First-principles data

Compound  Symmetry  System  Theory  Mean surface energy [J/m²]  Mean tensile surface stress averaged over directions [N/m]
Y7Ru2Te2  Imm2  (001) surface, ending in Te over 2 Y (out of Y2Te) and 2 Y and, on the other side, ending in Te (out of Y2Te) over 2 Y  r2SCAN  0.88  1.4